Compound  Space group  Method  Remark  Result
BaBeSiO2F4  P-1, no. 2  DFT-r2SCAN  -  unit-cell volume (Z = 8) 1032 Å³
PtPdTe2Se2  Pm, no. 6  PBE+D3(BJ)  -  unit-cell volume (Z = 1) 129.2 Å³; volume per atom 21.54 Å³
MgY2Te4 (magnesium yttrium telluride)  P-6m2, no. 187  PET-OMat-S (machine-learned potential)  -  unit-cell volume 285.9 Å³; number of formula units Z 1; volume per atom 40.84 Å³
Pd5Au2O8 (palladium gold oxide)  Immm, no. 71  DFT-r2SCAN  -  unit-cell volume 388.8 Å³; number of formula units Z 2
cubic BaSnO3  Pm-3m  RPBE  -  unit-cell volume (Z = 1) 74.79 Å³; volume per atom 14.96 Å³
NaNdP2S6  P-1  DFT-r2SCAN  -  unit-cell volume 473.2 Å³; number of formula units Z 2
Pb3Bi2F12 (lead bismuth fluoride)  P1, no. 1  DFT-r2SCAN  -  unit-cell volume (Z = 1) 265.9 Å³
intermetallic WMoRuPt  Pmmm, no. 47  HISS  -  unit-cell volume (4 atoms) 58.18 Å³; volume per atom 14.54 Å³
PbSnSbBi  R3m, no. 160  AM05  doubtful: it relaxed to a cell whose proportions differ from the given one's by over 8%  unit-cell volume (hexagonal axes, 12 atoms) 411.9 Å³
La2Ir3RhGe4 (lanthanum iridium rhodium germanide)  P-4m2, no. 115  r²SCAN+rVV10  -  unit-cell volume (10 atoms) 186.1 Å³
LaNiRuAl2  P4/nmm  PET-OMat-S (machine-learned potential)  -  unit-cell volume 184.3 Å³; number of formula units Z 2
antifluorite disodium oxide  -  DFT-PBE  -  unit-cell volume (12 atoms) 174.7 Å³
CaCrF6  R-3m  MACE-MPA-0 (machine-learned potential)  -  unit-cell volume (hexagonal axes, Z = 3) 302.9 Å³
Rb3LiBe4As4 (rubidium lithium beryllium arsenide)  Cm, no. 8  r²SCAN+rVV10  -  unit-cell volume 593.8 Å³; number of atoms in the cell 24
Zn6VO4(PO4)3  P1, no. 1  DFT-r2SCAN  -  unit-cell volume (26 atoms) 336.4 Å³
SrAg2Br4 (strontium silver bromide)  C2/m, no. 12  HSEsol  -  unit-cell volume 435.4 Å³; number of formula units Z 2